First-principles data

Calculations on Sn vacancy in CaSnO3 [Pnma] (in the growth that favours it most) with r2SCAN with HSE06 band edges yield a formation energy with the Fermi level at midgap of 7.02 eV.

Calculations on La(Mg) in La3MgAlS7 [P6_3, hexagonal] (in the growth environment that most promotes this defect) with r2SCAN with HSE06 band edges (remark: further charges may be stable) yield a formation energy with the Fermi level at midgap of 1.32 eV.

With r2SCAN+rVV10 with HSE06 band edges, we obtain for V(S) in CdInAsS [R3m, rhombohedral] (in the growth environment that most promotes this defect) a formation energy with the Fermi level at midgap of 1.30 eV.

With r2SCAN with HSE06 band edges, we obtain for C(O) in Y3ONS2 [C2/m, monoclinic] (in the growth environment that most promotes this defect) (remark: further charges may be stable) a formation energy with the Fermi level at midgap of 2.17 eV.

With r2SCAN with HSE06 band edges, we obtain for Zn(La) in double perovskite La2ZnTiO6 (in the growth environment that most promotes this defect) a formation energy with the Fermi level at midgap of 0.90 eV.

Calculations on F(S) in Cu3AsS4 [I-42m, tetragonal] (in the growth environment that most promotes this defect) with r2SCAN with HSE06 band edges (remark: further charges may be stable) yield a formation energy with the Fermi level at midgap of 0.99 eV.

With r2SCAN with HSE06 band edges, we obtain for S(P) in NaP [P2_12_12_1, orthorhombic] (Wyckoff position 4a at (0.15, 0.18, 0.12), chemical potentials most favourable to the defect) a formation energy with the Fermi level at midgap of 1.95 eV.

Calculations on V(O) in C6H4Ag2N2O5 [P2_1/c, monoclinic] (defect on 4e at 0.18, 0.52, 0.25, at the chemical potentials of the phases the host would decompose to) with r2SCAN+rVV10 with HSE06 band edges (remark: further charges may be stable) yield a formation energy with the Fermi level at midgap of 1.47 eV.

With r2SCAN with HSE06 band edges, we obtain for H(i) in Li2W2O7 [P-1, triclinic] (in the growth environment that most promotes this defect) a formation energy with the Fermi level at midgap of 0.05 eV.

With r2SCAN with HSE06 band edges, we obtain for As(Zr) in SrZr4(AsO4)6 [R-3, rhombohedral] (growth environment most conducive to this defect, lattice site 6c (0, 0, 0.36)) (remark: further charges may be stable) a formation energy with the Fermi level at midgap of 1.61 eV.

Calculations on Al(Be) in chalcopyrite BeGeAs2 (in the growth environment that most promotes this defect) with r2SCAN with HSE06 band edges yield a formation energy with the Fermi level at midgap of 0.59 eV.

With r2SCAN with HSE06 band edges, we obtain for F(S) in Cd4BeS5 [I-4, tetragonal] (Wyckoff position 8g (0.08, 0.82, 0.79), chemical potential limit giving the lowest defect formation energy) (remark: further charges may be stable) a formation energy with the Fermi level at midgap of 1.21 eV.